Computed values

1. hcp Ho (space group P6<sub>3</sub>/mmc, no. 194): optB86b-vdW unit-cell volume 60.08 Å³, number of atoms in the cell 2
2. orthorhombic Sc<sub>4</sub>Sb<sub>3</sub>S (space group Cmmm, no. 65): vdW-DF3-opt2 unit-cell volume (Z = 2) 367.8 Å³, volume per atom 22.99 Å³
3. tetragonal YNbO<sub>4</sub> (space group I4<sub>1</sub>/a, no. 88): PBEsol unit-cell volume (24 atoms) 291.1 Å³
4. monoclinic CsAgCdO<sub>2</sub> (space group C2/m, no. 12): PBEsol unit-cell volume 402.9 Å³, number of formula units Z 4
5. monoclinic NiC<sub>2</sub>N<sub>2</sub>Se<sub>2</sub> (space group C2/m, no. 12): r²SCAN+rVV10 unit-cell volume (14 atoms) 241.7 Å³
6. Cu4SiGeTe6 (space group Cm): HSE06 unit-cell volume (24 atoms) 640.7 Å³, volume per atom 26.69 Å³
7. CoIrGa2 (space group Fm-3m): r2SCAN unit-cell volume 208.5 Å³, number of atoms in the cell 16, volume per atom 13.03 Å³
8. GeBiSbTe4 (space group R3m): LDA unit-cell volume (hexagonal axes, Z = 3) 637.1 Å³
9. cubic TiGeO<sub>4</sub> (space group F-43m, no. 216): r2SCAN unit-cell volume 550.8 Å³, number of atoms in the cell 24
10. tetragonal Li<sub>3</sub>InMn<sub>4</sub>Sn<sub>4</sub> (space group I4mm, no. 107): r2SCAN unit-cell volume 510.1 Å³, number of atoms in the cell 24
11. monoclinic Ti<sub>6</sub>C<sub>3</sub>S<sub>2</sub> (space group C2/m, no. 12): HSEsol unit-cell volume (22 atoms) 278.6 Å³, volume per atom 12.66 Å³
12. Na2OsSbO6 (space group P-1): r2SCAN unit-cell volume 226.8 Å³, number of atoms in the cell 20
13. cubic Fe<sub>7</sub>Ni (space group Im-3m, no. 229): LDA unit-cell volume (16 atoms) 167.6 Å³
14. BeCd2ZnTe4 (space group R3m): r2SCAN unit-cell volume (hexagonal axes, Z = 3) 727.5 Å³
15. tetragonal Cu<sub>10</sub>Zn<sub>2</sub>Sb<sub>4</sub>S<sub>13</sub> (space group I-42m, no. 121): r2SCAN unit-cell volume (Z = 2) 1116 Å³
16. tetragonal NbZr<sub>3</sub>N<sub>4</sub> (space group P4/mmm, no. 123): PET-OMat-S (machine-learned potential) unit-cell volume 95.03 Å³, number of atoms in the cell 8
17. Ni2Pd4Cu3Sn3 (space group P3m1): r2SCAN unit-cell volume (Z = 1) 177.3 Å³, volume per atom 14.77 Å³
18. cubic CsPbCl<sub>3</sub> (space group Pm-3m, no. 221): r2SCAN unit-cell volume 182.6 Å³, number of atoms in the cell 5, volume per atom 36.52 Å³
19. InV4SiC2 (space group P-6m2): MACE-MPA-0 (machine-learned potential) unit-cell volume (Z = 1) 98.82 Å³
20. hexagonal CoTe (space group P6<sub>3</sub>/mmc, no. 194): MACE-MPA-0 (machine-learned potential) unit-cell volume 70.74 Å³, number of atoms in the cell 4
21. tetragonal Ni<sub>2</sub>CuAl (space group P4/mmm, no. 123): PET-OMat-S (machine-learned potential) unit-cell volume (4 atoms) 46.05 Å³
22. Y2Co2Se5 (space group C2/m): r²SCAN+rVV10 unit-cell volume (18 atoms) 389.7 Å³, volume per atom 21.65 Å³
23. rhombohedral FeI<sub>3</sub> (space group R-3, no. 148): rVV10 (remark: doubtful) unit-cell volume (hexagonal axes) 763.5 Å³, number of atoms in the cell 24, volume per atom 31.81 Å³
24. monoclinic C<sub>2</sub>HgN<sub>2</sub>Se<sub>2</sub> (space group C2/m, no. 12): HSE06+D3 unit-cell volume (14 atoms) 323.4 Å³